First-principles data

* Heusler Co$_2$FeSi: phonons alone in PBEsol, with the spins held in order, at 300 K phonon-limited electrical resistivity at 300 K 7.02 micro-ohm cm, mean free path of conduction electrons at 300 K limited by lattice vibrations alone 17.1 nm
* Ni$_2$SnAs (space group Pmmn, orthorhombic), spin-orbit: if heavy: the Boltzmann equation for a metal (on r²SCAN's electron-phonon coupling, with PBEsol's spin-orbit correction) phonon-limited electrical resistivity at 300 K 21.24 micro-ohm cm, phonon-limited resistivity at 300 K along the most conductive direction (r2SCAN, with any spin-orbit correction) 16.09 micro-ohm cm, resistivity anisotropy ρ$_{max}$/ρ$_{min}$ (r2SCAN, with any spin-orbit correction) 1.72, electron MFP at 300 K (r²SCAN, incl. SOC correction if any) 5.5 nm, electron Drude lifetime τ$_D$ at T = 300 K from r2SCAN, with spin–orbit correction if any 7.4 fs, line resistivity at 8 nm linewidth and 300 K (square cross-section, r2SCAN with any spin-orbit coupling correction) 25.6 micro-ohm cm